Simulation summary

GaMg (I4_1/a); r2SCAN meta-GGA (remark: metallic, and in good metals electrons carry most of the heat); electronic thermal conductivity by Wiedemann Franz at 300 K 31 W/(m K); bulk over shear modulus 2.48; longitudinal sound speed 4.62 km/s; transverse sound speed 2.37 km/s; mean sound speed 2.65 km/s; Debye temperature 296 K; minimum lattice thermal conductivity 0.73 W/(m K)
InNi4Sc (F-43m); r2SCAN meta-GGA (remark: metallic, and in good metals electrons carry most of the heat); electronic thermal conductivity by Wiedemann Franz at 300 K 31 W/(m K); bulk over shear modulus 2.32; longitudinal sound speed 5.61 km/s; transverse sound speed 2.93 km/s; mean sound speed 3.28 km/s; Debye temperature 412 K; minimum lattice thermal conductivity 1.1 W/(m K)
Au4ZrMg2Y (P4/mmm); r2SCAN meta-GGA (remark: metallic, and in good metals electrons carry most of the heat); electronic thermal conductivity by Wiedemann Franz at 300 K 29 W/(m K); bulk over shear modulus 3.72; longitudinal sound speed 3.67 km/s; transverse sound speed 1.63 km/s; mean sound speed 1.84 km/s; Debye temperature 203 K; minimum lattice thermal conductivity 0.53 W/(m K)
cubic Laves phase Pt2Na; r2SCAN meta-GGA (remark: metallic, and in good metals electrons carry most of the heat); electronic thermal conductivity by Wiedemann Franz at 300 K 64 W/(m K); bulk over shear modulus 1.92; longitudinal sound speed 4.27 km/s; transverse sound speed 2.36 km/s; mean sound speed 2.63 km/s; Debye temperature 301 K; minimum lattice thermal conductivity 0.74 W/(m K)
niobium(II) sulfide (NbS) (P-6m2), temp. 300 K; r2SCAN meta-GGA (remark: metallic, and in good metals electrons carry most of the heat; the lattice part leaves out scattering by electrons, so may be too high); electronic thermal conductivity by Wiedemann Franz at 300 K 40 W/(m K); lattice thermal conductivity (a) 23 W/(m K); lattice thermal conductivity (b) 23 W/(m K); lattice thermal conductivity (c) 36 W/(m K)
NiLa2Sb4 (P-4m2); r2SCAN+rVV10 (remark: metallic, and in good metals electrons carry most of the heat); electronic thermal conductivity by Wiedemann Franz at 300 K (r2SCAN) 19 W/(m K); longitudinal sound speed 4.03 km/s; minimum lattice thermal conductivity 0.51 W/(m K)
W7Ta (P4/mmm); r2SCAN meta-GGA (remark: metallic, and in good metals electrons carry most of the heat); electronic thermal conductivity by Wiedemann Franz at 300 K 140 W/(m K); bulk over shear modulus 2.10; longitudinal sound speed 5.14 km/s; transverse sound speed 2.78 km/s; mean sound speed 3.10 km/s; Debye temperature 365 K; minimum lattice thermal conductivity 0.93 W/(m K)
YCoC2 (Amm2); r2SCAN meta-GGA (remark: metallic, and in good metals electrons carry most of the heat); electronic thermal conductivity by Wiedemann Franz at 300 K 13 W/(m K); bulk over shear modulus 1.74; longitudinal sound speed 7.26 km/s; transverse sound speed 4.14 km/s; mean sound speed 4.60 km/s; Debye temperature 600 K; minimum lattice thermal conductivity 1.7 W/(m K)
GaRuNiMg (Pmmm); r2SCAN meta-GGA (remark: metallic, and in good metals electrons carry most of the heat); electronic thermal conductivity by Wiedemann Franz at 300 K 78 W/(m K); bulk over shear modulus 1.81; longitudinal sound speed 5.90 km/s; transverse sound speed 3.33 km/s; mean sound speed 3.70 km/s; Debye temperature 465 K; minimum lattice thermal conductivity 1.2 W/(m K)